r²SCAN gives Cs$_2$K$_2$TeO$_5$ (P4$_2$/mnm) a high-frequency relative permittivity of 2.93, a phonon contribution to the static permittivity of 6.08, a refractive index (RI) of 1.71, a linear birefringence of 0.047, a reflectance R (hν < E$_g$) of 0.069 and an electronic polarisability of 18.9 Å³ per formula unit.